First-principles data

compound; space group; method; photon energy hν at the 1 per micron onset of direct absorption [eV]; calculated E_onset − Eg [eV]; photon energy hν at the 10 per micron onset of direct absorption [eV]; direct contribution to the absorption coefficient at 589 nm [per μm]; ideal PCE at 0.5 μm absorber thickness (direct transitions only) [%]
C15H12ClN3O; P-1; r2SCAN+rVV10 shifted to the HSE06 gap; 3.91; 0.07; 4.38; 0.00; 0.1
RbPaTiO5; C2/c; r2SCAN shifted to the HSE06 gap; 5.42; 0.28; 5.70; 0.00; 0.0
tetragonal perovskite PbTiO₃; -; r2SCAN shifted to the HSE06 gap; 4.03; 0.97; 4.42; 0.00; 0.0
C₁₀H₁₂N₂O₅; P2₁; r2SCAN+rVV10 shifted to the HSE06 gap; 4.70; 0.05; 4.70; 0.00; 0.0
Cs₃ZnF₅; I4/mcm; r2SCAN shifted to the HSE06 gap; 7.33; 0.84; 8.35; 0.00; 0.0
austinite CaZn(AsO₄)(OH); -; r2SCAN shifted to the HSE06 gap; 5.74; 0.87; 6.45; 0.00; 0.0
PuBrF2; Cmcm; r2SCAN shifted to the HSE06 gap; 3.46; 0.11; 3.47; 0.00; 1.4
TlAgFeBr₄; I4̄; r2SCAN+U+rVV10 shifted to the HSE06 gap; 3.58; 0.15; 4.91; 0.00; 0.8
Cs₂Cr(SO₄)₂·6H₂O; P2₁/c; r2SCAN+U shifted to the HSE06 gap; 6.17; 2.20; 9.15; 0.00; 0.0
orthorhombic WF₆; -; r2SCAN+rVV10 shifted to the HSE06 gap; 7.10; 0.11; 7.19; 0.00; 0.0
CdGe3Br8; R-3m; r2SCAN+rVV10 shifted to the HSE06 gap; 3.41; 0.19; 3.77; 0.00; 1.6
alpha-Na₃PO₄; P4̄2₁c; r2SCAN shifted to the HSE06 gap; 7.10; 0.92; 7.75; 0.00; 0.0
Li₄AlCr₃O₈; P1̄; r2SCAN+U shifted to the HSE06 gap; 5.26; 0.11; 5.58; 0.00; 0.0
NaPuO(AsO₄); C2/c; r2SCAN shifted to the HSE06 gap; 3.25; 0.41; 3.38; 0.00; 2.4
Rb₂CrO₃; C2/c; r2SCAN+U shifted to the HSE06 gap; 3.51; 0.08; 4.59; 0.00; 0.8
Bi₂(SO₄)₃; P2₁/c; r2SCAN shifted to the HSE06 gap + SOC; 4.64; 0.10; 4.71; 0.00; 0.0